Calculated properties

PBEsol run on tantalum niobium nitride TaNbN2 (P-6, #174) finished: unit-cell volume = 134.9 Å³, number of atoms in the cell = 12
PBE+D3(BJ) run on ScTaSb2Cl2 (P2/m) finished: cell volume (Z = 1) = 137.8 Å³, volume per atom = 22.97 Å³
PBE run on rubidium aluminum fluoride RbAlF4 (Pmmn, #59) finished: conventional cell volume (24 atoms) = 351.0 Å³
MACE-MPA-0 (machine-learned potential) run on potassium yttrium sulfide KYS2 (R-3m, #166) finished: unit cell volume (hexagonal axes) = 315.7 Å³, number of atoms in the cell = 12
r2SCAN run on erbium tin carbide Er2SnC (P63/mmc, #194) finished: unit cell volume (Z = 2) = 172.4 Å³, volume per atom = 21.55 Å³
BEEF-vdW run on Al2SeS (P3m1) finished: volume of the unit cell = 200.8 Å³, number of formula units Z = 2
SCAN run on B27 TiSi finished: unit cell volume (Z = 4) = 117.4 Å³
PBE0 run on Zn4S3Te (R3m, #160) finished: conventional cell volume (hexagonal axes) = 528.1 Å³, number of atoms in the cell = 24